Simulation summary

compound; symmetry; theory; remark; result
monoclinic Ca4HoO(BO3)3; Cm, no. 8; r2SCAN; signs depend on the cell's orientation; "r62 (ionic) -0.67 pm/V; r33 (ionic) 0.75 pm/V; r21 (ionic) -0.25 pm/V; r42 (ionic) -0.49 pm/V; r31 (ionic) 0.57 pm/V; r11 (ionic) 0.64 pm/V"
orthorhombic Cs2Al2Si3O10; Fdd2, no. 43; r2SCAN; signs depend on the cell's orientation; "r33 (ionic) 0.80 pm/V; r23 (ionic) -0.60 pm/V; r13 (ionic) 0.52 pm/V; r42 (ionic) 0.24 pm/V; r51 (ionic) -0.08 pm/V"
tetragonal Ag2InGaS4; I-4, no. 82; r2SCAN; signs depend on the cell's orientation; "r41 (ionic) -1.79 pm/V; r63 (ionic) -1.72 pm/V; r51 (ionic) -0.03 pm/V; r13 (ionic) -0.09 pm/V"
ZrO2; Pca21; r2SCAN; signs depend on the cell's orientation; "r13 (ionic) 8.35 pm/V; r33 (ionic) -6.90 pm/V; r23 (ionic) 2.42 pm/V; r51 (ionic) 1.28 pm/V; r42 (ionic) 0.87 pm/V"
trigonal WMo2S6; P3m1, no. 156; r2SCAN and r2SCAN+rVV10; signs depend on the cell's orientation; "r22 (ionic) 0.01 pm/V; r51 (ionic) 0.00 pm/V; r13 (ionic) 0.00 pm/V; r33 (ionic) 0.01 pm/V"
orthorhombic IrSbS; Pca21, no. 29; r2SCAN; signs depend on the cell's orientation; "r23 (ionic) 0.11 pm/V; r42 (ionic) -0.05 pm/V; r51 (ionic) 0.01 pm/V; r13 (ionic) 0.00 pm/V; r33 (ionic) 0.05 pm/V"
monoclinic CsVO2(SeO3); P21, no. 4; r2SCAN; signs depend on the cell's orientation; "r22 (ionic) 3.16 pm/V; r43 (ionic) 2.82 pm/V; r12 (ionic) 1.88 pm/V; r32 (ionic) 2.09 pm/V; r61 (ionic) 1.25 pm/V; r41 (ionic) -1.10 pm/V"